DD-r2SCANH gives C29H23OP [Cc] (pressurized to 1 GPa) a calculated band gap of 5.8 eV.